Computed values

Ag2YbSi2 (space group I4/mmm, #139) by r²SCAN → cell volume (Z = 2) 185.1 Å³
PbAg7P3S12 (space group P2_1/c, #14) by MS2 → unit cell volume (Z = 4) 1979 Å³
AlB7N8 (space group P-6m2, #187) by PBE+D3(BJ) → volume of the unit cell (Z = 1) 158.6 Å³
wolframite-type FeVO4 (space group P2/c) by r2SCAN+rVV10 → unit cell volume 117.1 Å³, number of atoms in the cell 12
CaNi4Sn2 (space group I4/mcm) by r2SCAN+rVV10 → volume of the conventional unit cell (28 atoms) 450.0 Å³, volume per atom 16.07 Å³
wurtzite CuI (space group P6_3mc, #186) by PBE → unit cell volume 114.0 Å³, number of atoms in the cell 4
Zr2TaGe2 (space group P4/mbm) by PBEsol → unit cell volume (10 atoms) 179.2 Å³
CoRuSc2 (space group Fm-3m, #225) by LDA → conventional cell volume (Z = 4) 235.0 Å³
TiAg4Cu5 (space group P3m1) by EAM (force field) → cell volume V (10 atoms) 150.3 Å³
ZrLi2TeO6 (space group R3, #146) by r²SCAN → conventional cell volume (hexagonal axes) 321.3 Å³, number of formula units Z 3, volume per atom 10.71 Å³
PdNiTe (space group P4/nmm, #129) by r2SCAN+rVV10 → unit cell volume (6 atoms) 99.90 Å³
KCu4Se3 (space group P4/mmm) by r²SCAN → unit-cell volume (Z = 1) 155.4 Å³
Cu3PS4 (space group Pmn21) by r2SCAN+rVV10 → unit-cell volume (16 atoms) 270.9 Å³, volume per atom 16.93 Å³
Heusler SnFeCo2 (space group Fm-3m, #225) by r²SCAN → volume of the unit cell (16 atoms) 211.8 Å³, volume per atom 13.24 Å³
CoFe2Mn (space group P4mm, #99) by PET-OMat-S (machine-learned potential) → cell volume 45.53 Å³, number of formula units Z 1
PtPbBaO3 (space group C2/m, #12) by HSE06 (remark: doubtful: this method may have relaxed the cell to another structure than the given one) → conventional cell volume (Z = 4) 412.4 Å³, volume per atom 17.18 Å³
C3Cl3N3 (space group C2/c, #15) by r2SCAN+D3(BJ) → unit-cell volume (36 atoms) 612.5 Å³, volume per atom 17.02 Å³
Sn2GaMgBa (space group I-4m2, #119) by PET-OMAD-S (machine-learned potential) → volume of the conventional unit cell 278.3 Å³, number of formula units Z 2
SnGaBaF7 (space group P-1, #2) by r²SCAN → cell volume V 302.2 Å³, number of formula units Z 2, volume per atom 15.11 Å³
SnO2 (space group C2/m) by LDA → unit cell volume (24 atoms) 336.2 Å³, volume per atom 14.01 Å³
Ru2NiPt3Al6 (space group Cm) by PBEsol → cell volume 322.2 Å³, number of atoms in the cell 24
ZnSrB2O5 (space group C2, #5) by PBE → unit cell volume (18 atoms) 223.2 Å³, volume per atom 12.40 Å³
Ir6ScY5 (space group Cmmm, #65) by r²SCAN → unit-cell volume 464.6 Å³, number of atoms in the cell 24
V3CrGaSe8 (space group R3m, #160) by r²SCAN → cell volume (hexagonal axes) 831.9 Å³, number of atoms in the cell 39, volume per atom 21.33 Å³